First-principles data

According to vdW-DF2, W₃S₂ (I4/mmm, no. 139) has a cell volume V (Z = 2) of 183.5 Å³. At the r²SCAN level, AlIn₄PSb₄ (R3m, no. 160) shows a cell volume V (hexagonal axes) of 961.1 Å³ and a number of atoms in the cell of 30.